DFT results

osmium sesquisilicide (Os2Si3) [Pbcn] by PET-MAD (a learned potential that was trained on r²SCAN), at its own relaxed structure and not DFT's -> volume of the unit cell 562.8 Å³, number of formula units Z 8
C14 Laves phase Re2Dy by r2SCAN meta-GGA -> unit cell volume (Z = 4) 221.5 Å³
RhTiP [Pnma] by r2SCAN meta-GGA -> volume of the conventional unit cell 164.0 Å³, number of atoms in the cell 12
Y3Co2Zn [P4/mmm] by r2SCAN meta-GGA -> volume of the unit cell 124.0 Å³, number of formula units Z 1
Sc2MgTe4 [C2/m] by r²SCAN+rVV10 -> unit cell volume (14 atoms) 402.5 Å³, volume per atom 28.75 Å³
RbK5AsBi [P-6m2] by MACE-MPA-0 (machine-learned potential) -> cell volume (Z = 1) 348.0 Å³
ZrCuSiAs-type MnLaAsO by r2SCAN meta-GGA -> cell volume (8 atoms) 153.9 Å³
lead selenide (PbSe) [Cmcm] by r²SCAN+rVV10 -> volume of the unit cell 227.4 Å³, number of atoms in the cell 8